Simulation summary

We ran r²SCAN+rVV10 on the Si2N2O(100)/SnO2(101) interface, coincidence cell 2 and found that its shortest interatomic distance across the interface is 1.69 Å.
We ran r²SCAN+rVV10 on Im-3m Nb(110) on Ia-3 Lu2O3(110) and found that its shortest interatomic distance across the interface is 2.05 Å and its interface dipole is 2.87 eV.
When the Ni3Se2(10-11)/TeO2(101) interface is calculated with r²SCAN+rVV10, the shortest interatomic distance across the interface is 2.02 Å and the interface dipole is 0.262 eV.
We ran r²SCAN+rVV10 on the Cr2AlC(0001)/cubic ZnS(111)A interface and found that its shortest interatomic distance across the interface is 2.35 Å and its interface dipole is 1.35 eV.
We ran r²SCAN+rVV10 on the Al(111)/BiTaO4(100) interface, coincidence cell 2 and found that its shortest interatomic distance across the interface is 1.78 Å.
When Pm-3m NdZn(111) on R-3m Ca2AsI(0001) is calculated with r²SCAN+rVV10, the shortest interatomic distance across the interface is 3.34 Å and the interface dipole is -0.42 eV.
We ran r²SCAN+rVV10 on Pnma BaI2(001) on Fd-3m Si(111), fit 2 and found that its shortest interatomic distance across the interface is 2.62 Å.
When the PrPt2(111)/BaMg2Sb2(10-11) interface, coincidence cell 2 is calculated with r²SCAN+rVV10, the shortest interatomic distance across the interface is 2.61 Å and the interface dipole is 0.641 eV.
We ran r²SCAN+rVV10 on the Nb(110)/SrTiN2(001) interface and found that its shortest interatomic distance across the interface is 2.11 Å and its interface dipole is 3.46 eV.
We ran r²SCAN+rVV10 on the Au(110)/cubic CdS(110) interface and found that its shortest interatomic distance across the interface is 2.39 Å and its interface dipole is -0.154 eV.
We ran r²SCAN+rVV10 on Fm-3m TiC(100) on I-42d AgAlSe2(101) and found that its shortest interatomic distance across the interface is 2.04 Å and its interface dipole is -1.17 eV.
When the Si(100)/SiO2(100) (I-42d) interface, coincidence cell 3 is calculated with r²SCAN+rVV10, the shortest interatomic distance across the interface is 1.63 Å.
We ran r²SCAN+rVV10 on Fm-3m Pb(100) on Pca21 HfO2(100) and found that its shortest interatomic distance across the interface is 2.92 Å and its interface dipole is -0.642 eV.
We ran r²SCAN+rVV10 on Fm-3m CoSi2(110) on P42/nmc ZrO2(100), fit 2 and found that its shortest interatomic distance across the interface is 1.72 Å and its interface dipole is 2.05 eV.
We ran r²SCAN+rVV10 on the monoclinic MoO2(10-1)/Cu2SiS3(010) interface and found that its shortest interatomic distance across the interface is 1.62 Å and its interface dipole is 0.84 eV.
When the Al(110)/GaTe(20-1) interface is calculated with r²SCAN+rVV10, the shortest interatomic distance across the interface is 3.18 Å and the interface dipole is 0.144 eV.